DFT results

At the optB88-vdW level, In5N2As3 (I-4m2) shows a volume of the unit cell of 471.4 Å³ and a number of formula units Z of 2.
According to DFT (r2SCAN), Al1 Au1 U1 (Pnma) has a unit cell volume (12 atoms) of 255.5 Å³.
According to DFT (PBE), Br4 Cd1 Cs1 Tl1 (Ama2) has a cell volume of 1240 Å³ and a number of formula units Z of 4.
According to DFT (PBEsol), Al1 As2 Sc1 (P4/mmm) has a volume of the unit cell of 77.14 Å³ and a number of atoms in the cell of 4.
According to HSEsol, ordered MgTe₀.₇₅S₀.₂₅ (I-42m) has a cell volume V (16 atoms) of 479.5 Å³.
According to DFT (PBE), DyFe2Al10 (Cmcm) has a volume of the unit cell of 811.7 Å³ and a number of atoms in the cell of 52.
According to DFT (r2SCAN), Li2 O4 Te1 (P4₁22) has a conventional cell volume of 302.7 Å³, a number of formula units Z of 4 and a volume per atom of 10.81 Å³.
According to DFT (PBEsol), C3 Nb2 Ti2 (R-3m) has a unit cell volume (hexagonal axes) of 247.4 Å³, a number of formula units Z of 3 and a volume per atom of 11.78 Å³.
At the DFT (PBEsol) level, L12 MnPt₃ shows a cell volume V of 58.10 Å³, a number of formula units Z of 1 and a volume per atom of 14.53 Å³.
At the SOGGA level, Bi1 Br6 Cs1 Zn1 (P312) shows a cell volume of 345.5 Å³ and a number of atoms in the cell of 9.
According to DFT (r2SCAN), Ce1 Cu1 Hf2 N4 (Cmcm) has a unit-cell volume of 393.4 Å³, a number of atoms in the cell of 32 and a volume per atom of 12.29 Å³.
At the hybrid DFT (HSE06) level, Cu3 Ni1 O5 (P-1) shows a unit-cell volume of 189.5 Å³, a number of atoms in the cell of 18 and a volume per atom of 10.53 Å³.
According to r2SCAN+SOC, Ag1 As2 Au1 Ba2 (P-6m2) has a volume of the unit cell of 165.6 Å³, a number of atoms in the cell of 6 and a volume per atom of 27.61 Å³.
At the revPBE+D3 level, C15 NbCr2 (Fd-3m) shows a unit-cell volume of 320.9 Å³ and a number of atoms in the cell of 24.
According to DFT (LDA), SrCuSi (P63/mmc) has a cell volume (6 atoms) of 128.3 Å³.
At the r2SCAN+rVV10 level, Ce2 Pu1 Rb2 S6 (C2/m) shows a volume of the unit cell of 682.0 Å³ and a number of formula units Z of 2.